formula, symmetry, functional, remark, total magnetic moment per formula unit [μB]
CuHfF₆, C2/m, r²SCAN, -, 0.00
TlFeH₆, R3̄, HSE, not the ground state, 2.54
Ag₄Au₃, Immm, r²SCAN, -, 0.00
AgGaGe₂Se₆, Cc, r²SCAN, -, 0.00
GdMgFe2O6, P1, r2SCAN+U, -, 3.0
BaZnSb₂, I4/mmm, r2SCAN+rVV10, -, 0.00
Cs₂MoSe₄, Pnma, r2SCAN+rVV10, -, 0.00
MgSiO3, C2221, r²SCAN, -, 0.00
TbY2Au2As4, C2/m, r²SCAN, 4f moments left out, 0.00
1T'-tantalum(IV) telluride, C2/m, r2SCAN+D4, -, 0.00
Ag2ZnBr3Cl, Pmn21, r2SCAN+rVV10, -, 0.00
Na₂LiAuTe₂, P6̄m2, r2SCAN+rVV10, -, 0.00
WFePt₂, I4/mmm, LDA, -, 1.88
MnNiO₂, Cmmm, r²SCAN, doubtful; another spin order may be lower, 4.91
TiWP, Pnma, GGA-PBEsol, -, 0.00
La₄NiO₇, C2/m, PBE+U, -, 0.00